According to r²SCAN, Ag2 Sr5 [C2/c] has a magnetic moment of 0.23 μB/formula unit.